Simulation summary

Pt-Ni compound PtNi₃ (R3̄m) / DFT-LDA / density of states within about 0.2 eV of the Fermi level 1.727 states/eV per atom / mean Fermi velocity 2.535 10⁵ m/s / spin polarisation near the Fermi level -75.15 % / largest spin moment on one atom 0.678 μB